β-AgVO3 (Cm), interstitial Ag / HSE06 hybrid DFT (remark: further charges may be stable) / (+1/0) donor level above the valence band 2.22 eV / (+1/0) donor level below the conduction band 0.63 eV